First-principles data

Calculations on Sr6Te2S3Se (No. 5) with HSE06 yield a cell volume of 752.7 Å³ and a number of atoms in the cell of 24.
With vdW-DF-cx, we obtain for ErPt2 (Fd-3m) a cell volume of 433.4 Å³ and a number of atoms in the cell of 24.
With N12, we obtain for SrAu2Ga2 (No. 129) a cell volume of 210.6 Å³, a number of formula units Z of 2 and a volume per atom of 21.06 Å³.
With r2SCAN, we obtain for TbAl2Si2 (No. 164) a cell volume of 100.2 Å³, a number of formula units Z of 1 and a volume per atom of 20.04 Å³.
With r²SCAN+rVV10, we obtain for C10H18CaCl2N2O4 (No. 14) a cell volume (Z = 2) of 688.9 Å³.
Calculations on Hf2ZrSe6 (No. 162) with PBE+D3(BJ) yield a cell volume (Z = 1) of 218.2 Å³.
Calculations on TiW (No. 65) with PBE yield a cell volume of 64.62 Å³, a number of formula units Z of 2 and a volume per atom of 16.15 Å³.
With PBE, we obtain for Mg2GeSnO6 (No. 9) a cell volume of 529.3 Å³ and a number of atoms in the cell of 40.
With r2SCAN, we obtain for TaIr2Ga (No. 139) a cell volume of 119.9 Å³, a number of atoms in the cell of 8 and a volume per atom of 14.98 Å³.
Calculations on SrCaY2O5 (No. 63) with r2SCAN yield a cell volume (36 atoms) of 531.0 Å³.
With r2SCAN, we obtain for Cs2AgPdCl5 (No. 123) a cell volume of 269.9 Å³, a number of atoms in the cell of 9 and a volume per atom of 29.99 Å³.
With PBEsol, we obtain for Al4InGaN2As4 (Cm) a cell volume of 455.7 Å³ and a number of atoms in the cell of 24.
With r2SCAN, we obtain for BaRu2C2 (I4/mmm) a cell volume of 164.0 Å³ and a number of atoms in the cell of 10.
Calculations on In2SnTe (No. 122) with r2SCAN yield a cell volume (Z = 4) of 584.8 Å³.
With PBEsol, we obtain for SnZn3SSe3 (P3m1) a cell volume (Z = 1) of 193.8 Å³.
Calculations on MgZnSSe (No. 156) with PBE yield a cell volume of 280.2 Å³ and a number of formula units Z of 3.
Calculations on GePb2C2Sn (No. 119) with r2SCAN yield a cell volume of 264.3 Å³ and a number of formula units Z of 2.
Calculations on Th4AuAs3 (No. 221) with r²SCAN+rVV10 yield a cell volume of 218.4 Å³ and a number of atoms in the cell of 8.
Calculations on LiAlSn2F12 (No. 163) with r2SCAN yield a cell volume (Z = 2) of 393.9 Å³.
Calculations on HfZrTiTe3S3 (No. 1) with optB88-vdW yield a cell volume of 239.8 Å³, a number of atoms in the cell of 9 and a volume per atom of 26.64 Å³.
Calculations on In16Se7S16F (No. 6) with HSEsol yield a cell volume of 2390 Å³ and a number of formula units Z of 2.
Calculations on SrMgSeTe (R3m) with r2SCAN yield a cell volume (hexagonal axes, Z = 3) of 342.0 Å³.
Calculations on TlHS (Pmc21) with vdW-DF-cx yield a cell volume (6 atoms) of 120.2 Å³.
With r2SCAN, we obtain for Rb8Na3InAl4F24 (No. 221) a cell volume of 602.0 Å³ and a number of atoms in the cell of 40.